{"formula": "B2 LaMg", "lab value": "formation enthalpy = -24.3 kJ/mol (β-brass type, 292 K)", "xc": "AM05", "formation energy per atom [eV/atom]": -0.10}